Q: What does DFT (r2SCAN) give for ZnMn₂CrO₆ (space group R3) (remark: another spin order may be lower)?
A: The net magnetic moment per f.u. is 4.0 μB.

Q: What does DFT (r2SCAN) give for K₄IrO₄ (space group C2/m)?
A: The total spin moment is 0.00 μB/formula unit.

Q: What does rVV10 give for Rh2CoSb (space group I4/mmm)?
A: The total spin moment is 2.02 μB per formula unit.

Q: What does DFT (r2SCAN) give for Mn₂Au₃Si (space group Cmcm)?
A: The total spin moment is 8.24 μB/formula unit.

Task: estimate the r2SCAN+rVV10 result for Sn2NbSiS6 (space group C2).
Answer: total spin moment 0.00 μB/formula unit

Q: What does DFT (r2SCAN) give for Na3BaSrN (space group P-3m1)?
A: The total magnetic moment is 0.00 μB per formula unit.

Q: What does DFT (r2SCAN) give for Ta5NbIr4Pt2Al4Sb2 (space group C2)?
A: The net magnetic moment is 0.00 μB per formula unit.

Q: What does SCAN+rVV10 give for TiCu₂Al₂ (space group I4/mmm) (remark: another spin order may be lower)?
A: The total spin moment per formula unit is 0.84 μB.